First-principles data

Crystal  Symmetry  Method  off-diagonal share of the lattice thermal conductivity at 300 K in an HSE06 BTE calculation [%]  max/min LTC anisotropy at 300 K (DFT-HSE06 + BTE)  HSE06 lattice thermal conductivity along the least conductive direction at 300 K [W/mK]  avg. phonon linewidth/frequency (300 K, BTE, HSE06) [%]  Average lattice thermal conductivity at 300 K from the Boltzmann transport equation (HSE06) [W/mK]
Ac2O3  P-3m1, no. 164  Boltzmann equation in the hybrid HSE06  6.90  1.17  2.75  4.13  3.06